Computed values

* P8Cl (space group C2/m): r2SCAN+rVV10 ρ 2.54 g/cm3, energy above the convex hull of competing phases 15 meV atom⁻¹, cohesive energy per atom 3.41 eV atom⁻¹
* ZnSnF4 (space group C2/c): r²SCAN formation enthalpy -2.4 eV atom⁻¹
* RbKPd (space group Pnma): PBE ρ 3.26 g/cm3, energy above the convex hull of competing phases 76 meV atom⁻¹, cohesive energy per atom 1.71 eV atom⁻¹
* TaON (space group I41md): HSE06 total magnetic moment per atom 0.0 μB/atom
* VOCl (space group Pmmn), sheet, 2 layers: PBE+D3(BJ) cleavage energy 0.3 J m⁻²
* In2NAs (space group R3m): PET-OMat-S (machine-learned potential) atomic volume 22 Å^3/atom
* CdSn3O4, atomically thin sheet: PBEsol formation enthalpy -1.1 eV atom⁻¹
* Hg4SbF5 (space group C2): r2SCAN+rVV10 total magnetic moment per atom 0.0 μB/atom
* C7H5N3S2 (space group P1): r2SCAN+D4 ρ 1.35 g/cm3
* Sr2EuPbO (space group P4/mmm): r2SCAN+rVV10 ρ 6.88 g/cm3, energy above the convex hull of competing phases 21 meV atom⁻¹, cohesive energy per atom 4.14 eV atom⁻¹, density of states at the Fermi level 0.04 per eV per atom
* BaCdTlH (space group P4/nmm): PBEsol, harmonic lowest Γ-point optical phonon frequency (PBEsol, negative if imaginary) 27 cm⁻¹, highest zone-centre vibrational frequency in PBEsol neglecting LO–TO splitting 710 cm⁻¹, lowest phonon frequency at cell-doubling q-points (PBEsol, negative if imaginary) -14 cm⁻¹, PBEsol frequency of the most unstable phonon mode (negative, or 0 if no mode is unstable) -14 cm⁻¹, maximum phonon frequency (PBEsol) 751 cm⁻¹
* Cu-doped ZnTe (10^16.7 cm⁻³) grown at 420 °C with an anion share of 0.9: r2SCAN decimal logarithm of the hole number density per cubic centimetre 17.32, thermal ionisation energy of the acceptor 0.0873 eV, common logarithm of the solubility per cubic centimeter 19.98, supersaturation expressed as a chemical potential difference -0.828 eV
* Rb2(N3)Br (space group I4/mmm): DD-RSH-CAM with spin-orbit coupling computed DD-RSH-CAM minimum direct gap minus fundamental gap 0.00 eV
* UNiSb2 (space group P4/nmm): r2SCAN+rVV10 atomic volume 22 Å^3/atom
* Hf2S3Se (space group Cm), sheet, 2 layers: PBE+D3(BJ) cleavage energy 0.4 J m⁻²
* Pd2As (space group P63/mmc): r²SCAN ρ 10.24 g/cm3, energy above the convex hull of competing phases 151 meV atom⁻¹, cohesive energy per atom 3.91 eV atom⁻¹, density of states at the Fermi level 0.55 per eV per atom; vs experiment: Pd2As (palladoarsenide, monoclinic, P2/m): density = 10.13 g/cm³